Calculated properties

phonons at Γ and the response to a field (r2SCAN+rVV10) run on TiGeO3 (R-3) finished: static permittivity, as AMSET was given it = 25.6, polar phonon's effective energy = 77 meV